Computed values

[r2SCAN] HfTi2O [Cmmm]: density = 8.31 g/cm³, energy above competing phases = -45 meV/atom, cohesive energy = 6.20 eV/atom, states at Fermi level = 0.48 per eV per atom
[r2SCAN] Th4OsCSb2 [P-3m1]: density = 10.48 g/cm³, energy above competing phases = 109 meV/atom, cohesive energy = 6.23 eV/atom, states at Fermi level = 0.46 per eV per atom